First-principles data

CoRuNi₂Ge₄ in #6 | PET-OMat-S (machine-learned potential) | cell volume (Z = 1) 111.4 Å³